First-principles data

## PSSe2Zn (space group P-1)
PBEsol+D3(BJ) results
unit-cell volume: 203.9 Å³
number of atoms in the cell: 10